{"compound": "K3Ga3As4O12", "space_group": "I-43d", "method": "r2SCAN", "unit cell volume [Å³]": 1679, "number of formula units Z": 4}
{"compound": "Cd2Mg2SSe3", "space_group": "P3m1", "method": "WC", "unit cell volume [Å³]": 209.6, "number of atoms in the cell": 8}
{"compound": "V3O4", "space_group": "I4_1md", "method": "HSE06", "unit cell volume [Å³]": 280.6, "number of atoms in the cell": 28}
{"compound": "CuAu3Ag6", "space_group": "C2", "method": "EAM (force field)", "unit cell volume [Å³]": 328.1, "number of atoms in the cell": 20}
{"compound": "CaCuGe", "space_group": "P6_3/mmc", "method": "HSE06", "unit cell volume [Å³]": 125.4, "number of atoms in the cell": 6, "volume per atom [Å³]": 20.90}
{"compound": "SrIr2P2", "space_group": "P3_221", "method": "r2SCAN", "unit cell volume (15 atoms) [Å³]": 278.9, "volume per atom [Å³]": 18.59}
{"compound": "Sc2VTe4", "space_group": "Cm", "method": "r2SCAN", "unit cell volume [Å³]": 391.2, "number of formula units Z": 2}
{"compound": "zirconium titanate", "space_group": "Cmmm", "method": "PET-MAD-S 1.6 (machine-learned potential)", "unit cell volume (12 atoms) [Å³]": 139.4}
{"compound": "Mo2S2SeTe", "space_group": "C2/m", "method": "MACE-MPA-0+D3(BJ) (machine-learned potential)", "unit cell volume [Å³]": 486.5, "number of formula units Z": 4}
{"compound": "Ti4Mo", "space_group": "I4/m", "method": "SevenNet-l3i5 (machine-learned potential)", "unit cell volume (10 atoms) [Å³]": 165.8}
{"compound": "BaRuO4", "space_group": "Pnma", "method": "r2SCAN", "unit cell volume (24 atoms) [Å³]": 397.0}
{"compound": "Al4AsP3", "space_group": "P-43m", "method": "MACE-MPA-0 (machine-learned potential)", "unit cell volume [Å³]": 170.3, "number of formula units Z": 1}
{"compound": "SrPb2Se3", "space_group": "Immm", "method": "r2SCAN", "unit cell volume [Å³]": 360.7, "number of atoms in the cell": 12}
{"compound": "Mg2SnGeO6", "space_group": "R3", "method": "rigid-ion Morse (force field)", "unit cell volume (hexagonal axes) [Å³]": 319.8, "number of atoms in the cell": 30}
{"compound": "MoWRu2Ni4Si10", "space_group": "C2", "method": "PBEsol", "unit cell volume [Å³]": 506.8, "number of formula units Z": 2, "volume per atom [Å³]": 14.08}
{"compound": "vacancy-ordered double perovskite rubidium hexabromopalladate(IV)", "space_group": "Fm-3m", "method": "optB86b-vdW", "unit cell volume (Z = 4) [Å³]": 1103}
{"compound": "AlB7N8", "space_group": "P-6m2", "method": "r2SCAN+D3(BJ)", "unit cell volume [Å³]": 157.2, "number of formula units Z": 1}
{"compound": "CdZn3S3Te", "space_group": "Cm", "method": "PET-MAD-S 1.6+D3(BJ) (machine-learned potential)", "unit cell volume [Å³]": 362.9, "number of formula units Z": 2}
{"compound": "GdAlSi", "space_group": "I4_1md", "method": "PBE", "unit cell volume [Å³]": 249.0, "number of atoms in the cell": 12}
{"compound": "UP2O8Cl", "space_group": "C2/m", "method": "r2SCAN", "unit cell volume [Å³]": 410.2, "number of formula units Z": 2, "volume per atom [Å³]": 17.09}
{"compound": "ScAgF4", "space_group": "P2_1/c", "method": "PET-MAD-S 1.6 (machine-learned potential)", "unit cell volume [Å³]": 172.7, "number of atoms in the cell": 12}
{"compound": "wolfram", "space_group": "I4/mmm", "method": "r2SCAN", "unit cell volume (2 atoms) [Å³]": 32.52, "volume per atom [Å³]": 16.26}
{"compound": "Ta2WMo3N2", "space_group": "P4mm", "method": "r2SCAN", "unit cell volume [Å³]": 105.8, "number of formula units Z": 1}
{"compound": "Cr3MnGa2", "space_group": "P4mm", "method": "r2SCAN", "unit cell volume (Z = 1) [Å³]": 83.64}